Calculated properties

RhNiTi2 (P4/mmm) by PBEsol => DOS within ~0.2 eV of EF 1.151 states/eV per atom, average band velocity magnitude at EF 2.720 10⁵ m/s, Hill shear modulus 49.97 GPa, Hill Young's modulus EH 138.0 GPa, elastic stiffness c11 253.2 GPa, elastic stiffness c12 155.7 GPa
SrAl4 (I4/mmm), on the lattice of SrGa4 by PBE => DOS within ~0.2 eV of EF 0.258 states/eV per atom
Rb2NbF6 (P-3m1) by r²SCAN => B0 30 GPa
ThAgTl (P63mc) by isotropic Eliashberg theory in PBEsol => superconducting Tc within the isotropic approximation to Eliashberg theory 0.0 K
LiBr3·2H2O (P1) by derived from perturbation theory for the dielectric response (r²SCAN) => in-plane birefringence Δn 0.433
Rb2WSe4 (Pnma) by r²SCAN+rVV10 => static dielectric constant ε0 7
Cu2ZnSnS4 (I-42m), +1.5% shear strain between [110] and [001] by PBEsol => average nearest-neighbour interatomic distance 2.303 Å, minimum first-shell distance around Sn 2.440 Å, maximum first-shell Sn–neighbour separation r_max 2.447 Å
TiRhAl2 (P4/mmm) by MACE-MPA-0 (machine-learned potential) => Hill shear modulus 54.96 GPa, Hill Young's modulus EH 147.6 GPa, elastic stiffness c11 200.2 GPa, elastic stiffness c12 119.0 GPa, elastic stiffness c13 145.6 GPa, elastic stiffness c33 189.2 GPa
LiRh2Sb (Fm-3m), element: Sb by PBEsol, harmonic => DFT-PBEsol per-axis ⟨u²⟩^(1/2) of Sb at T = 298 K 0.065 Å
Mo3ZrN4 (P-6m2) by PBEsol => elastic stiffness c44 106.3 GPa, Voigt-Reuss-Hill Poisson ratio ν_VRH 0.320, speed of sound (longitudinal, polycrystalline) 7.651 km/s, shear sound speed (polycrystalline) 3.938 km/s, Debye temperature (elastic) 603.9 K
Ba2MnFeO6 (P4/mmm) by PET-OMat-S (machine-learned potential) => B0 112 GPa
CdZnS2 (P-4m2), +2.4% biaxial strain in the (001) plane by RPBE => V/N 24 Å³/atom
TiSnS2 (R-3m) by r²SCAN+rVV10 => V/N 21 Å³/atom
Li2PdGa (F-43m) by PBEsol => density 5.812 g/cm^3, average nearest-neighbour interatomic distance 2.603 Å, lattice parameter a 6.011 Å, mean bond length between the Pd site and its 8 nearest neighbours 2.603 Å
Ba3PN (Pnma) by r²SCAN+rVV10 => magnetization M 0.0 Bohr magnetons per atom
WMoS4 (P-6m2), neutral Mo vacancy (V_{Mo}), 24-atom cell, from the pure elements by PW91 (remark: doubtful: it includes the strain energy of another functional's geometry) => defect formation enthalpy ΔHf 6.6 eV
CrMoI6 (R3) by r²SCAN+rVV10 => calculated bandgap 1.0 eV
CsWSbO6 (Ima2), temperature: 1200 by PET-MAD corrected by r²SCAN, by classical dynamics at 300 K => linear thermal expansivity at 300 K by molecular dynamics using an interatomic potential corrected by density functional theory 5.8 ppm/K
P (Im-3m) by r²SCAN+rVV10 => density 3.62 g/cm^3, atomisation energy per atom 2.70 eV per atom, electronic density of states at the Fermi level N(EF) 0.446 per eV per atom; vs measured: P (cubic P4, I-43m): density 1820 kg/m³ (298 K); P (white (P4 molecular), I-43m): cohesive energy 316.5 kJ/mol (standard enthalpy of atomization)
CaGe3Te4 (R3m) by HSE06 => calculated smallest direct gap 1.22 eV
alpha-Zr2N2S, +1.5% biaxial strain in the (0001) plane by r²SCAN => E(ε) − E(0) 6.672 meV atom⁻¹, ⟨σ∥⟩ (tension positive) 4.909 GPa
ZnCo2InSe4 (P-42m) by r²SCAN => magnetization M 0.0 Bohr magnetons per atom
CaGd2BeO5 (I4/mcm) by PBE => magnetization M 0.0 Bohr magnetons per atom
CsTlSn (P-43m) by r²SCAN => density 5.27 g/cm^3, atomisation energy per atom 2.00 eV per atom, electronic density of states at the Fermi level N(EF) 0.499 per eV per atom